Simulation summary

| formula | space group | case | theory | adsorption energy of CO by HSE06 [eV] |
|---|---|---|---|---|
| Pt2ScSi | Cmcm | (112) surface | the study of adsorption in HSE06 (starting from r²SCAN's structures) | -1.46 |
| GeSb4Se7 | P-3m1 | (0001) surface | the study of adsorption in HSE06 (starting from r²SCAN+D4's structures) | -0.02 |